At the r2SCAN level, tetragonal Cs2 Ga1 H5 (#107) shows a me* of 0.93 m_0.
According to r2SCAN, PdIr2F9 (P321) has a spontaneous magnetization of 0.21 T and a DOS spin polarization at EF of -99 %.
At the r2SCAN + SOC level, cubic cadmium peroxide shows a thermopower S (undoped, T = 900 K) of 246 μV/K.
According to r2SCAN, orthorhombic Ag2 Al6 Cu1 (#71) has an unscreened Drude plasma frequency ħω_p of 7.25 eV, a minimum unscreened plasma energy over polarizations of 6.52 eV, a lowest volume plasmon energy Ep of 14.94 eV, an absorptance averaged over the solar spectrum in the opaque limit of 31 %, a luminous transmittance T_lum for a 10 nm thin film of 31 % and a spectral extent of optical hyperbolicity of 0.00 eV.
At the r2SCAN level, monoclinic Ga4 Y5 (#12) shows an elastic tensor component C11 of 100 GPa, an elastic tensor component C12 of 50.1 GPa, an elastic tensor component C13 of 34.3 GPa, an elastic tensor component C22 of 114 GPa, an elastic tensor component C23 of 47.4 GPa and an elastic tensor component C33 of 113 GPa.
At the r2SCAN level, trigonal C1 N1 S1 Ti3 (#164) shows a reflectance at a wavelength of 450 nm of 36 %, a reflectance at a wavelength of 550 nm of 53 %, a reflectance at a wavelength of 633 nm of 63 % and a reflectance at a wavelength of 650 nm of 64 %.
According to r2SCAN, SrLa7 (Immm) has an E_hull of 34 meV/atom, an atomisation energy per atom of 3.63 eV atom⁻¹ and a density of 5.40 g cm⁻³.
According to r2SCAN, orthorhombic Ag1 Pd1 S4 Sn1 (#74) has a magnitude of the spin contribution to the palladium magnetic moment in the presence of SOC of 0.15 μ_B.
According to r2SCAN, tetragonal As1 Sc2 Se1 (#123) has a DOS near EF (about ±0.2 eV) of 0.395 states/eV per atom, an average vF of 6.260 10⁵ m/s, an intraband plasma frequency ωp (isotropic average) of 4.635 eV, a free-carrier plasma energy in the ab plane of 4.598 eV, a c-axis Drude plasma frequency of 4.708 eV and a direction-averaged ρλ of 15.64 10⁻¹⁶ Ω m².
At the HSE06 level, orthorhombic Ba1 S3 Te1 (#62) shows a computed band gap of 2.68 eV.
According to PBEsol, MgCd2BeTe4 (I-4) has a computed band gap of 1.57 eV.
According to r2SCAN, monoclinic F5 Rh1 Tl2 (#15) has a V/N of 17.0 Å3/atom.
At the r2SCAN level, MnPd11 (Immm) shows a shear modulus of 60.8 GPa, an elastic modulus of 164 GPa, a Poisson's ratio of 0.35, a density of 11.4 g cm⁻³, a bulk modulus of 177 GPa and an A^U of 0.94.
At the rVV10 level, HRhSe2 (Pmn21) (on the lattice of HRhS2) shows a wavenumber of the lowest-lying optical phonon at the Brillouin zone centre (negative if imaginary) of 66.90 cm-1.
At the r2SCAN+rVV10 level, Cs3Sm2DySe6 (C2/m) shows an electron mass parallel to the a-axis of 0.43 m_0, a b-axis electron effective mass of 0.44 m_0 and an effective electron mass along c* of 0.58 m_0.
According to r2SCAN, orthorhombic Al1 Ce1 Ru1 (#62) has a density of 7.65 g cm⁻³.